Calculations on Hg2GeBi4 (space group #160) with r²SCAN+rVV10 yield a unit cell volume (hexagonal axes, Z = 6) of 1328 Å³ and a volume per atom of 31.62 Å³.